Simulation summary

DFT-r2SCAN gives the cobalt aluminum boride Co20Al3B6 (space group Fm-3m, No. 225) a number of electrons in occupied 3d states per Co atom of 7.8, a cobalt 3d band centre (filled states only, Fermi level at zero) of -2.37 eV, a number of electrons in occupied 3p states per Al atom of 2.5, an aluminum 3p band centre (filled states only, Fermi level at zero) of -4.03 eV, a number of electrons in occupied 2p states per B atom of 2.8 and a boron 2p band centre (filled states only, Fermi level at zero) of -4.58 eV. r2SCAN+rVV10 predicts that CsBaAsSe4 (space group P21/m, No. 11) has a nearest-neighbour As–Se distance of 2.29 Å, a nearest-neighbour Ba–Se distance of 3.26 Å and a nearest-neighbour Cs–Se distance of 3.70 Å. DFT-r2SCAN predicts that Er2SiO4S (space group Cmce, No. 64) (remark: without LO-TO splitting) has a highest optical phonon frequency at Γ of 992 cm^-1. DFT-r2SCAN gives the calcium iridium germanide Ca3Ir3Ge8 (space group C2/m, No. 12) a width of the hyperbolic frequency range of 0.00 eV and a mean ε2 over 800–2500 nm (interband only, no Drude term) of 47. r2SCAN with HSE06 band edges gives a missing gallium atom (v_Ga) in monoclinic GaAlO3 (optimal growth conditions for forming the defect) a defect formation energy of the +2 charge state for E_F at the valence band edge of 3.73 eV, a defect formation energy of the +1 charge state for E_F at the valence band edge of 4.79 eV, a defect formation energy of the 0 charge state for E_F at the valence band edge of 6.03 eV, a defect formation energy of the -1 charge state for E_F at the valence band edge of 7.90 eV, a defect formation energy of the -2 charge state for E_F at the valence band edge of 8.74 eV and a defect formation energy of the -3 charge state for E_F at the valence band edge of 11.27 eV. DFT-r2SCAN predicts that the (10-10) surface of scandium aluminum oxide ScAlO3 (space group P63/mmc, No. 194) has a surface ionisation energy of 5.81 eV. DFT-r2SCAN gives Mg3Sn2O7 (space group Cmc21) a maximum clamped-ion Pockels coefficient of 0.48 pm/V. PBEsol on HSE06 bands+SOC predicts that the lithium zinc phosphide LiZnP (space group F-43m, No. 216) (external pressure of 9 GPa) has an electron mobility averaged over all directions at room temperature of 389.6 cm2/V·s and a μ_h (300 K, directional average) of 259.4 cm2/V·s. In the lab, LiZnP (F-43m) at ambient pressure shows an electron mobility of 5.7 cm²/(V s) and a hole mobility of 25 cm²/(V s).